We ran optPBE-vdW on ordered Hf0.5Zr0.5S1.25Te0.75 (space group Pm) and found that its unit-cell volume is 324.3 Å³ and its number of atoms in the cell is 12.
When LiAuTaCl6 (lithium gold tantalum chloride) (space group R3) is calculated with DFT (LDA), the conventional cell volume (hexagonal axes) is 561.3 Å³ and the number of formula units Z is 3.
When Al4NP2As (space group Cm) is calculated with DFT-HSE06, the volume of the conventional unit cell is 286.8 Å³ and the number of formula units Z is 2.
When intermetallic Ti3Fe2Sn3 (space group P-62m) is calculated with DFT-r2SCAN, the conventional cell volume (Z = 1) is 137.4 Å³.
When B2 NbRu is calculated with DFT-r2SCAN, the cell volume is 31.65 Å³, the number of atoms in the cell is 2 and the volume per atom is 15.83 Å³.
When PON (phosphorus oxynitride) (space group I2_12_12_1) is calculated with DFT-r2SCAN, the cell volume (Z = 4) is 149.3 Å³.
When Zr3SiO8 (space group P2/m) is calculated with PET-OMat-S+D3(BJ) (machine-learned potential), the unit cell volume (12 atoms) is 139.7 Å³.
When NbIr (space group Pmma) is calculated with DFT-PBEsol, the conventional cell volume (Z = 6) is 186.9 Å³ and the volume per atom is 15.57 Å³.
When ZrNbO4F (space group P222_1) is calculated with DFT-PBEsol, the unit cell volume is 184.6 Å³ and the number of atoms in the cell is 14.
We ran MACE-MPA-0 (machine-learned potential) on intermetallic TaCr2Mn (space group F-43m) and found that its cell volume is 212.5 Å³ and its number of atoms in the cell is 16.
We ran DFT-r2SCAN on LuUAs2 (lutetium uranium arsenide) (space group R-3m) and found that its cell volume (hexagonal axes, 12 atoms) is 289.2 Å³.
When B8 magnesium telluride is calculated with r²SCAN+rVV10, the cell volume V (Z = 2) is 104.1 Å³.
When ordered MgGa1.5Al1.5 (space group Pmmm) is calculated with DFT-r2SCAN, the conventional cell volume (8 atoms) is 138.9 Å³.
We ran DFT-HSE06 on AlTlSb2 (space group I-42d) and found that its unit-cell volume is 524.9 Å³ and its number of atoms in the cell is 16.
When intermetallic MgZrNiZn3 (space group R3m) is calculated with DFT-r2SCAN, the unit cell volume (hexagonal axes) is 275.2 Å³ and the number of atoms in the cell is 18.
When SiH2Cl2 (space group Cmc2_1) is calculated with r²SCAN+D4, the unit cell volume (20 atoms) is 446.0 Å³.